{"compound": "Hf4GeC2", "space_group": "Cmcm", "method": "r²SCAN", "energy above hull [meV/atom]": 43, "cohesive energy [eV/atom]": 7.26, "states at Fermi level [per eV per atom]": 0.33, "unenhanced Sommerfeld coefficient [mJ/(mol K²)]": 5.46, "density [g/cm³]": 12.31, "formation energy with spin-orbit coupling [eV/atom]": -0.900}
{"compound": "AlInCaS4", "space_group": "Cmcm", "method": "r²SCAN", "isochoric heat capacity (50 K) [J/(mol K)]": 41.3, "isochoric heat capacity (100 K) [J/(mol K)]": 88.2, "isochoric heat capacity (200 K) [J/(mol K)]": 137.2, "isochoric heat capacity (298 K) [J/(mol K)]": 155.4, "isochoric heat capacity (600 K) [J/(mol K)]": 169.4, "isochoric heat capacity (1000 K) [J/(mol K)]": 172.9}
{"compound": "Co4Ni", "space_group": "Immm", "system": "-2% biaxial strain in the (100) plane", "method": "PBEsol+DMFT", "electronic heat capacity coefficient γ [mJ/(mol K²)]": 61.05}
{"compound": "ThPb5K3F17", "space_group": "Pm", "system": "element: F", "method": "PET-MAD, harmonic, on a structure that the potential relaxed and DFT didn't", "lowest optical phonon at Γ (negative if imaginary) by a learned potential [cm⁻¹]": 29, "highest phonon at Γ without the LO shift by a learned potential [cm⁻¹]": 475, "lowest phonon among the waves that double the cell (negative if imaginary) by a learned potential [cm⁻¹]": 13, "top of the phonon spectrum by a learned potential [cm⁻¹]": 477, "ratio of the lowest phonon gap's upper edge to its lower (1 if there is no gap) by a learned potential": 1.18, "vibrational entropy at 298 K by a learned potential [J/(mol K)]": 915}
{"compound": "La2RhGa", "space_group": "P4/mmm", "method": "PBEsol+DMFT", "electronic heat capacity coefficient γ [mJ/(mol K²)]": 7.572}
{"compound": "NbTi3C4", "space_group": "R-3m", "system": "double counting: fixed, bands: r2scan, kelvin: 600", "method": "r2SCAN+DMFT at 600 K with a fixed double counting", "magnetic ions' share of the states at the poorer edge of the gap by DMFT, taken as 0 if there is no gap or a wide band sets it [%]": 0.00, "electronic heat capacity coefficient by DMFT [mJ/(mol K²)]": 4.56}
{"compound": "AlRu5Ti4", "space_group": "P4/mmm", "method": "PBEsol+DMFT", "electronic heat capacity coefficient γ [mJ/(mol K²)]": 7.49}
{"compound": "K2NaCo(NO2)6", "space_group": "Fm-3", "method": "r2SCAN+U", "isochoric heat capacity (50 K) [J/(mol K)]": 99, "isochoric heat capacity (100 K) [J/(mol K)]": 211, "isochoric heat capacity (200 K) [J/(mol K)]": 315, "isochoric heat capacity (298 K) [J/(mol K)]": 367, "isochoric heat capacity (600 K) [J/(mol K)]": 462, "isochoric heat capacity (1000 K) [J/(mol K)]": 508}
{"compound": "Ca2La7", "space_group": "P-31m", "method": "r²SCAN", "energy above hull [meV/atom]": 20, "cohesive energy [eV/atom]": 3.50, "states at Fermi level [per eV per atom]": 0.97, "unenhanced Sommerfeld coefficient [mJ/(mol K²)]": 20.70, "density [g/cm³]": 4.86}
{"compound": "Sn2CoSr", "space_group": "Cmcm", "method": "r²SCAN", "energy above hull [meV/atom]": 155, "cohesive energy [eV/atom]": 3.56, "states at Fermi level [per eV per atom]": 0.46, "unenhanced Sommerfeld coefficient [mJ/(mol K²)]": 4.36, "density [g/cm³]": 6.71, "formation energy with spin-orbit coupling [eV/atom]": -0.298}
{"compound": "AuNiMg2", "space_group": "P4/mmm", "method": "r²SCAN", "energy above hull [meV/atom]": 87, "cohesive energy [eV/atom]": 3.20, "states at Fermi level [per eV per atom]": 0.43, "unenhanced Sommerfeld coefficient [mJ/(mol K²)]": 4.04, "density [g/cm³]": 8.08, "formation energy with spin-orbit coupling [eV/atom]": -0.334}
{"compound": "rocksalt ScN", "space_group": "Fm-3m", "experiment": "linear thermal expansion coefficient = 8.4 10⁻⁶/K (face-centred cubic, 293 to 1343 K), heat capacity = 37.1 J/(mol K) (298.15 K), standard entropy = 29.7 J/(mol K) (cubic, 298 K)", "method": "r²SCAN", "mean linear thermal expansion coefficient at 300 K [10⁻⁶/K]": 7.401, "mean Grüneisen parameter at 300 K": 1.745, "heat capacity at constant pressure at 300 K [J/(mol K)]": 37.90, "entropy at 298.15 K [J/(mol K)]": 29.70}
{"compound": "OsF6", "space_group": "Pnma", "method": "r2SCAN+rVV10", "isochoric heat capacity (50 K) [J/(mol K)]": 41.3, "isochoric heat capacity (100 K) [J/(mol K)]": 77.7, "isochoric heat capacity (200 K) [J/(mol K)]": 119.0, "isochoric heat capacity (298 K) [J/(mol K)]": 140.0, "isochoric heat capacity (600 K) [J/(mol K)]": 163.8, "isochoric heat capacity (1000 K) [J/(mol K)]": 170.1}
{"compound": "GaLa3O", "space_group": "Pm-3m", "method": "r²SCAN", "lowest optical phonon at the zone centre (negative if imaginary) [cm⁻¹]": 80.98, "mean linear thermal expansion coefficient at 300 K [10⁻⁶/K]": 11.26, "mean Grüneisen parameter at 300 K": 1.547, "heat capacity at constant pressure at 300 K [J/(mol K)]": 121.70, "entropy at 298.15 K [J/(mol K)]": 205.25}
{"compound": "Mn3Mo4", "space_group": "P6/mmm", "method": "r²SCAN", "energy above hull [meV/atom]": 108, "cohesive energy [eV/atom]": 4.49, "states at Fermi level [per eV per atom]": 0.58, "unenhanced Sommerfeld coefficient [mJ/(mol K²)]": 9.59, "density [g/cm³]": 9.09}
{"compound": "Co2GeO4", "space_group": "R-3m", "method": "r2SCAN+U", "vibrational entropy (50 K) [J/(mol K)]": 4.2, "vibrational entropy (100 K) [J/(mol K)]": 24.5, "vibrational entropy (200 K) [J/(mol K)]": 76.3, "vibrational entropy (298 K) [J/(mol K)]": 123.9, "vibrational entropy (600 K) [J/(mol K)]": 228.2, "vibrational entropy (1000 K) [J/(mol K)]": 312.9}